Compound	Symmetry	Case	Theory	Remark	Result
PdCu$_{2}$Ag	P4/mmm, No. 123	-	PET-OMat-S (machine-learned potential)	without LO-TO splitting	highest phonon wavenumber at q = 0 (without LO–TO splitting) 213 cm^-1
otavite (cadmium(II) carbonate)	R-3c, No. 167	-	HSE06 hybrid DFT	-	computed minimum direct band gap 5.63 eV; computed band gap with SOC 4.74 eV
Cd4HgSeTe4	Imm2	-	PET-MAD-S 1.6+D3(BJ) (machine-learned potential)	-	mean atomic volume 33 Å3/atom
MgSnN2	Pna21	-	r2SCAN meta-GGA	-	frequency of the highest phonon mode 720 cm^-1; highest zone-center longitudinal optical phonon frequency 720 cm^-1; mean phonon frequency 392 cm^-1; T$_{D}$ derived from the average phonon frequency 752 K; largest phonon band gap 87 cm^-1; ZPVE 72.9 meV per atom
Yb$_{3}$Ga$_{8}$	Immm, No. 71	-	r2SCAN meta-GGA	-	gallium 4p occupation number per atom 2.2; Ga 4p-band center vs. E$_{F}$ (occupied states) -3.35 eV
Na$_{2}$MgSi$_{5}$O$_{12}$ clinopyroxene	-	Li substituting for Mg	r²SCAN with HSE06 band edges	-	PL FWHM (300 K, electron capture, initial charge 0) 0.91 eV
LaZn$_{2}$Al$_{2}$	I4/mmm, No. 139	-	r2SCAN meta-GGA	-	EPC constant λ 0.28; share of the total EPC constant due to the three lowest-frequency phonon branches 31 %; superconducting critical temperature T$_{c}$ 0.00 K; superconducting Tc from anisotropic theory 0.00 K; electronic heat capacity coefficient renormalised by electron-phonon coupling 4.5 mJ/(K² mol of formula units); N_↑(E$_{F}$) + N_↓(E$_{F}$) 0.30 per eV per atom
VW$_{2}$	I4/mmm, No. 139	-	r2SCAN meta-GGA	-	ε″ (interband, 3 eV) 23; ε″ (interband, 5 eV) 22
K$_{6}$CdO$_{4}$	P6$_{3}$mc, No. 186	at a temperature of 300 K	r2SCAN meta-GGA	-	a-axis phonon thermal conductivity κ$_{ph}$ 1.5 W/mK; lattice contribution to the b-axis thermal conductivity 1.5 W/mK; lattice thermal conductivity along the c axis 1.8 W/mK
CuZn$_{2}$AlSe$_{4}$	I-42m, No. 121	Si substituting for Al, growth conditions giving the lowest defect formation energy	r²SCAN with HSE06 band edges	further charges may be stable	defect formation energy ΔH$_{D}$,q (q = +1, E$_{F}$ = E$_{V}$) -0.44 eV; defect formation energy ΔH$_{D}$,q (q = 0, E$_{F}$ = E$_{V}$) 1.62 eV; defect formation energy ΔH$_{D}$,q (q = -1, E$_{F}$ = E$_{V}$) 3.63 eV
pseudocubic Si3P4	P-43m	-	HSE06 + SOC	-	thermoelectric power of the undoped crystal at 600 K 32 μV K⁻¹; thermoelectric power of the undoped crystal at 900 K 27 μV K⁻¹
Fe2Co3Ga	P-3m1	-	DFT (PBEsol)	-	cell parameter a 3.973 Å; cell length c 9.754 Å; D$_{calc}$ 8.922 g/cm3; mean distance to the closest neighbouring atom 2.414 Å